BaAuScTe3 [P2_1/m] | r2SCAN+rVV10 | ΔH_f: -1.32 eV/atom
La2S2HF [P-6m2] | SCAN | theoretical band-gap energy: 2.43 eV
K3ClBr2 [P-3m1] | DFT-r2SCAN (remark: without LO-TO splitting) | highest phonon wavenumber at q = 0 (without LO–TO splitting): 169 cm⁻¹
BaRhZnGa [R3m] | DFT-r2SCAN | ρλ along the worst axis: 33.3 ×10⁻¹⁶ Ω m²
magnesium (0001) on a tantalum hemicarbide (0001) substrate, fit 2 | r2SCAN+rVV10 | work of interfacial separation: 3.05 J m-2 | closest atomic contact across the interface: 2.95 Å | ΔΦ (Mg relative to Ta2C): -1.19 eV
Fm-3m TiN(100) on I-42d MgGeAs2(001) | r2SCAN+rVV10 (remark: this method failed a lab check: work of separation) | work of interfacial separation: 1.10 J m-2
Cs2OsBr2Cl4 [I4/mmm], 189Os Mössbauer parameters | r2SCAN+rVV10 | isomer shift δ at the Os site referred to the iridium-189 source: 0.99 mm/s
C8H16N6O6S2 [P-1] | r2SCAN+rVV10 | electron occupation of the 2p subshell per carbon atom: 2.6 | C 2p-band center vs. VBM (occupied states): -4.43 eV | electron occupation of the 1s subshell per hydrogen atom: 0.5 | H 1s-band center vs. VBM (occupied states): -6.69 eV | electron occupation of the 2p subshell per oxygen atom: 4.9 | O 2p-band center vs. VBM (occupied states): -2.58 eV
YRhSn [Pnma] | DFT-r2SCAN | electron occupation of the 4d subshell per yttrium atom: 2.0 | band center ε_4d − E_F of occupied Y states: -2.33 eV | electron occupation of the 4d subshell per rhodium atom: 8.4 | band center ε_4d − E_F of occupied Rh states: -2.50 eV | electron occupation of the 5s subshell per tin atom: 1.3 | band center ε_5s − E_F of occupied Sn states: -8.08 eV
Mg6CdZnO8 [P4/mmm], missing O atom, 2f position, fractional coordinates 0, 0.5, 0, optimal growth conditions for forming this defect | r2SCAN with HSE06 band edges (remark: further charges may be stable) | defect formation energy E^f for a mid-gap Fermi level: 1.64 eV
CsRb2CaCl5 [Immm] | r2SCAN+rVV10 | electron occupation of the 5p subshell per cesium atom: 6.0 | Cs 5p-band center vs. VBM (occupied states): -6.23 eV | electron occupation of the 4p subshell per rubidium atom: 6.0 | Rb 4p-band center vs. VBM (occupied states): -8.57 eV | electron occupation of the 3p subshell per chlorine atom: 5.8 | Cl 3p-band center vs. VBM (occupied states): -0.89 eV
LaMn3Ga4O12 [Im-3] | r2SCAN+U | shear modulus: 109 GPa | Young's modulus E: 280 GPa | Poisson's coefficient ν: 0.28 | mass density: 6.31 g/cm³ | hydrostatic bulk modulus: 212 GPa | universal elastic anisotropy (A_U): 0.01
cubic K2SiF6 [Fm-3m], (1 1 1) surface plane, top layer K, then 3 F, from the bulk band edges | DFT-HSE06 | surface EA: -0.43 eV
Ge2SeS [Pmc21] | DFT-r2SCAN | fixed-lattice el-ph contribution to dE_g/dT at room temperature: -0.29 meV/K | electron-phonon zero-point renormalization of the band gap (fixed lattice): -64 meV | phonon-induced band gap shift at room temperature (fixed lattice, including zero-point motion): -121 meV
MoAlB MAB phase | DFT-PBEsol | dimensionless electron–phonon coupling λ_el-ph: 0.200 | mean free path of electrons at room temperature: 12.12 nm
ordered Zr0.5Ti0.5O2 [P1] | DFT-r2SCAN (remark: signs depend on the cell's orientation) | piezoelectric charge coefficient d11: 0.8 pC/N | piezoelectric charge coefficient d12: 0.1 pC/N | piezoelectric charge coefficient d13: -0.5 pC/N | piezoelectric charge coefficient d14: 1.8 pC/N | piezoelectric charge coefficient d15: 5.9 pC/N | piezoelectric charge coefficient d16: -9.9 pC/N